Calculated properties

Task: estimate the r2SCAN+U+rVV10 result for monoclinic SrMnCl6 [C2/c, monoclinic].
Answer: quadrupole coupling size (Mn) 14.3 MHz and highest NQR line (Mn) 4.28 MHz

Task: estimate the r2SCAN+rVV10 result for Ca2BiSb [R3m].
Answer: quadrupole coupling size (Sb) 576 MHz and highest NQR line (Sb) 173 MHz

Q: What does r2SCAN give for monoclinic KHfO(AsO4) [C2/c, monoclinic]?
A: The quadrupole coupling size (Hf) is 4681 MHz, the highest NQR line (Hf) is 982 MHz, the field gradient Vzz (As) is -1.52 ×10²¹ V/m², the field gradient's asymmetry (As) is 0.39, the quadrupole coupling size (As) is 11.4 MHz and the highest NQR line (As) is 5.84 MHz.

Task: estimate the r2SCAN result for tetragonal Ba2Mn3As2O2 [I4/mmm, tetragonal].
Answer: quadrupole coupling size (As) 8.65 MHz, highest NQR line (As) 4.37 MHz, field gradient Vzz (O) 5.01 ×10²¹ V/m², field gradient's asymmetry (O) 0.73, quadrupole coupling size (O) 3.10 MHz and highest NQR line (O) 0.858 MHz

Q: What does r2SCAN give for tetragonal Sr2Au4Ga3Bi [P-4m2, tetragonal]?
A: The quadrupole coupling size (Bi) is 255 MHz and the highest NQR line (Bi) is 42.6 MHz.

Q: What does r2SCAN give for tetragonal LaZnGa6 [P4/mmm, tetragonal]?
A: The quadrupole coupling size (Zn) is 0.647 MHz and the highest NQR line (Zn) is 0.194 MHz.

Q: What does r2SCAN give for SrCuAgGe2 [I-4m2]?
A: The quadrupole coupling size (Ge) is 23.0 MHz and the highest NQR line (Ge) is 3.82 MHz.

Q: What does r2SCAN give for triclinic Mn2NiZn9 [P-1, triclinic]?
A: The quadrupole coupling size (Ni) is 5.80 MHz and the highest NQR line (Ni) is 3.00 MHz.